When the interface of InGaP (In content 50%) with In0.1875Al0.75Ga0.0625P (substrate: GaAs(001)) is calculated with HSE06 + spin-orbit coupling, the conduction-band offset (In0.1875Al0.75Ga0.0625P minus In0.5Ga0.5P) is -0.273 eV, the valence-band offset (In0.5Ga0.5P minus In0.1875Al0.75Ga0.0625P) is 0.332 eV, the calculated Eg(In0.5Ga0.5P) is 1.94 eV and the calculated Eg(In0.1875Al0.75Ga0.0625P) is 2.00 eV. We ran HSE06 + spin-orbit coupling on the interface of ZnSTe (Te content 56.25%) with ZnMgSe (Zn content 81.25%) (substrate: GaAs(001)) and found that its conduction-band offset (Zn0.8125Mg0.1875Se minus ZnS0.4375Te0.5625) is -0.310 eV, its valence-band offset (ZnS0.4375Te0.5625 minus Zn0.8125Mg0.1875Se) is 0.817 eV, its calculated Eg(ZnS0.4375Te0.5625) is 1.982 eV and its calculated Eg(Zn0.8125Mg0.1875Se) is 2.490 eV.